First-principles data

## copper dialuminide (110)/ruthenium (0001) junction
r2SCAN+rVV10 results
separation work: 4.52 J/m²
smallest cross-interface atomic separation: 2.55 Å
contact potential difference (CPD): -0.674 eV